{"compound": "BaP8", "space_group": "P-1", "system": "at 600 K", "method": "DFT-r2SCAN", "phonon thermal conductivity in the a direction inside one 100 nm grain [W/(m·K)]": 1.1, "κL along b in a single 100 nm grain [W/(m·K)]": 1.2, "single-grain lattice thermal conductivity κl (c axis, 100 nm grain) [W/(m·K)]": 1.3}
{"compound": "AlTeS3", "space_group": "P21/c", "method": "r2SCAN+rVV10", "B0 [GPa]": 22}
{"compound": "MnTiTe4", "space_group": "P2/m", "method": "r2SCAN+rVV10", "exfoliation energy [meV/Å²]": 20.5, "energy per atom required to isolate a layer from the bulk [meV per atom]": 85, "exfoliation energy relative to a lower-energy bulk stacking [meV/Å²]": 21.8, "Fermi-level DOS of the isolated layer [per eV per atom]": 0.43, "work function W of the 2D sheet [eV]": 5.04}
{"compound": "Ca3Ga4O9", "space_group": "Cmm2", "system": "(221) surface", "method": "DFT-r2SCAN", "specific surface energy [J/m^2]": 1.33}